{"formula": "Pd5AuAl6", "sg": "Cmmm, orthorhombic", "xc": "r²SCAN", "plasma frequency [eV]": 7.46, "rms Fermi velocity [×10⁵ m/s]": 10.8, "resistivity times mean free path [×10⁻¹⁶ Ω m²]": 9.79, "lowest plasma frequency [eV]": 7.30, "highest plasma frequency [eV]": 7.66, "resistivity times mean free path along best axis [×10⁻¹⁶ Ω m²]": 9.28}
{"formula": "KSi2O3N", "sg": "P6322, hexagonal", "xc": "r²SCAN", "electrons per atom (filled shells, N 2p)": 4.7, "band centre from the valence band top (filled shells, N 2p) [eV]": -1.83}
{"formula": "Tl3Ca2SbO6", "sg": "C2/m", "xc": "r²SCAN", "energy above hull [meV/atom]": 55, "cohesive energy [eV/atom]": 4.32, "density [g/cm³]": 7.84, "formation energy with spin-orbit coupling [eV/atom]": -1.780}
{"formula": "C17H13ClN4O", "sg": "P-1", "xc": "r2SCAN+rVV10", "mean Bader basin volume (C) [Å³]": 10.1, "mean Bader basin volume (H) [Å³]": 5.5, "mean Bader basin volume (O) [Å³]": 18.6, "mean Bader basin volume (N) [Å³]": 15.7, "mean Bader basin volume (Cl) [Å³]": 29.8}
{"formula": "AgAlSSe", "sg": "Cc, monoclinic", "xc": "HSE", "mean distance from Se to its 4 nearest neighbours [Å]": 2.535}
{"formula": "Cu3Ir3S8", "sg": "R-3m", "xc": "r²SCAN", "bulk modulus [GPa]": 114}
{"formula": "Ni2PdSi2", "sg": "C2/m, monoclinic", "xc": "r²SCAN", "unscreened plasma energy of free electrons [eV]": 3.60, "least unscreened plasma energy over polarisations [eV]": 2.96, "lowest plasmon [eV]": 20.09, "sunlight absorbed by an opaque piece [%]": 45, "daylight through a 10 nm film [%]": 25, "width of hyperbolic range [eV]": 0.00}
{"formula": "SrCa2MgF8", "sg": "P2/m, monoclinic", "xc": "r²SCAN", "electron density of states mass [m_e]": 0.56, "effective density of conduction states at 300 K [per cm³]": 1e+19, "distance to the next conduction band [eV]": 1.09, "hole mass [m_e]": 8.3, "hole density of states mass [m_e]": 12, "effective density of valence states at 300 K [per cm³]": 1.1e+21}
{"formula": "Dy2OSeF2", "sg": "P63/m", "xc": "r²SCAN", "volume [Å³/atom]": 15.8}
{"formula": "ScGeNbO6", "sg": "P42nm", "xc": "r²SCAN", "electron mass (in the ab plane) [m_e]": 3.2, "electron mass (along c) [m_e]": 0.67}
{"formula": "NaLi2PdF8", "sg": "P2/m, monoclinic", "xc": "r²SCAN", "electrons per atom (filled shells, Pd 4d)": 7.5, "band centre from the valence band top (filled shells, Pd 4d) [eV]": -3.35, "electrons per atom (filled shells, F 2p)": 5.6, "band centre from the valence band top (filled shells, F 2p) [eV]": -2.55}
{"formula": "Bi2ZnTiO6", "sg": "P4mm, tetragonal", "xc": "r²SCAN", "mean Bader basin volume (Bi) [Å³]": 18.8, "mean Bader basin volume (Zn) [Å³]": 10.0, "mean Bader basin volume (Ti) [Å³]": 7.5, "mean Bader basin volume (O) [Å³]": 13.2}
{"formula": "tetragonal KN3", "xc": "HSE", "calculated least direct gap [eV]": 5.53, "calculated band gap with spin-orbit coupling [eV]": 5.53}
{"formula": "LaMg2NbN4", "sg": "Pmn21, orthorhombic", "case": "absolute temperature 600 K", "xc": "r²SCAN", "cubic forces at classical thermal displacements percent of harmonic": 21, "four phonon percent of heat carrying phonons scattering": 6, "tunnelling percent of conductivity": 8}
{"formula": "C22H26Cd2N8O18", "sg": "P-1, triclinic", "xc": "r2SCAN+rVV10", "elastic constant (C11) [GPa]": 38.9, "elastic constant (C12) [GPa]": 23.0, "elastic constant (C13) [GPa]": 16.7, "elastic constant (C22) [GPa]": 81.8, "elastic constant (C23) [GPa]": 11.0, "elastic constant (C33) [GPa]": 24.3}
{"formula": "RbPbIF2", "sg": "Cmcm", "xc": "r2SCAN shifted to the HSE06 gap + spin-orbit coupling", "refractive index at 589 nm (along a)": 2.01, "refractive index at 589 nm (along b)": 1.96, "refractive index at 589 nm (along c)": 2.01}